Computed values

compound; space group; method; remark; result
hexagonal CHfTeZr; #186; r2SCAN+SOC; -; unit cell volume (8 atoms) 143.0 Å³
Ta5Te4; I4/m; DFT (r2SCAN); doubtful: it relaxed to a cell whose proportions differ from the given one's by over 8%; "cell volume 424.6 Å³; number of atoms in the cell 18; volume per atom 23.59 Å³"
orthorhombic Co5GaTi6; #71; DFT (r2SCAN); -; "cell volume (24 atoms) 330.0 Å³; volume per atom 13.75 Å³"
monoclinic Na2PaS6U; #14; DFT (r2SCAN); -; "volume of the conventional unit cell 489.8 Å³; number of atoms in the cell 20"
MgLaNO; P4/mmm; PET-OMAD-S (machine-learned potential); -; unit-cell volume (4 atoms) 59.88 Å³
hexagonal B8CdMg3; #191; DFT-PBEsol; -; cell volume V (12 atoms) 117.7 Å³
monoclinic CGePb2; #8; DFT-PBEsol; -; conventional cell volume (Z = 6) 569.4 Å³
rhombohedral Al2As3Ga2Sb; #160; DFT-PBEsol; -; "volume of the conventional unit cell (hexagonal axes) 1166 Å³; number of formula units Z 6; volume per atom 24.29 Å³"
rhombohedral As3Mg4Na; #166; r2SCAN+rVV10; -; "conventional cell volume (hexagonal axes) 549.1 Å³; number of formula units Z 3; volume per atom 22.88 Å³"
hexagonal Al4NbZr; #191; mBEEF; -; unit cell volume (Z = 1) 101.2 Å³
cubic In4NTe3; #221; DFT (r2SCAN); -; "unit-cell volume 213.1 Å³; number of formula units Z 1; volume per atom 26.64 Å³"
MgScHf2N4; I-4m2; DFT (r2SCAN); -; "unit cell volume 180.0 Å³; number of formula units Z 2; volume per atom 11.25 Å³"
tetragonal CuO2Sn; #99; r2SCAN+D3(BJ); -; "unit cell volume 63.85 Å³; number of formula units Z 1"
cubic RuSc2Zn5; #224; DFT (r2SCAN); -; "unit cell volume 247.2 Å³; number of formula units Z 2"
monoclinic ClO3Re; #14; r2SCAN+rVV10; -; "conventional cell volume (Z = 4) 356.8 Å³; volume per atom 17.84 Å³"
zinc blende CGe; #216; DFT-PBEsol; -; "unit cell volume 95.05 Å³; number of formula units Z 4"
cubic In2Mn2O7; #227; DFT (r2SCAN); -; "unit cell volume 917.8 Å³; number of formula units Z 8"
Ag7Cu; Fmmm; r2SCAN+D3(BJ)-ATM; -; "unit cell volume 524.6 Å³; number of formula units Z 4; volume per atom 16.39 Å³"
monoclinic CCrNTi; #8; DFT-PBEsol; -; "cell volume 71.79 Å³; number of atoms in the cell 8; volume per atom 8.974 Å³"
hexagonal GePd6Si2; #174; SCAN; -; cell volume V (Z = 1) 127.9 Å³
monoclinic C6H7NTe3; #11; HSE06+D3; -; unit cell volume (Z = 2) 526.7 Å³
triclinic TaTiW8; #2; DFT (r2SCAN); -; "unit cell volume 160.3 Å³; number of atoms in the cell 10"
tetragonal SbTeTh; #139; DFT (r2SCAN); -; "volume of the unit cell 362.2 Å³; number of formula units Z 4"
tetragonal AsNbTi; #129; SCAN+rVV10; -; "cell volume 97.20 Å³; number of atoms in the cell 6"
Mg3BiI3; Pm; HSE12s; -; cell volume V (Z = 1) 289.0 Å³
15R-ZnS; R3m; DFT (r2SCAN); -; unit cell volume (hexagonal axes, 30 atoms) 587.2 Å³
orthorhombic AlInN2; #31; DFT (LDA); -; "unit cell volume 99.88 Å³; number of formula units Z 2"
monoclinic C5Pb9Si2; #6; DFT-PBEsol; -; "volume of the unit cell 350.1 Å³; number of formula units Z 1; volume per atom 21.88 Å³"
tetragonal BaIn2Pt2; #139; DFT (r2SCAN); -; "cell volume 243.0 Å³; number of atoms in the cell 10; volume per atom 24.30 Å³"
trigonal Br3ClH2Sc2; #156; PET-MAD-S 1.6+D3(BJ) (machine-learned potential); -; unit-cell volume (Z = 1) 148.0 Å³
monoclinic HfRb2Se3; #15; r2SCAN+rVV10; -; "unit cell volume 804.7 Å³; number of atoms in the cell 24"
Ca3ZnO4; P-1; DFT (r2SCAN); -; "volume of the unit cell 213.6 Å³; number of atoms in the cell 16"